First-principles data

Calculations on AcInIO6 (P312, no. 149) with hybrid DFT (HSE06) yield a calculated band gap of 0.49 eV.

Calculations on CaPd4Ag8 (I4/mmm, no. 139) with DFT (r2SCAN) yield a calculated band gap of 0.00 eV.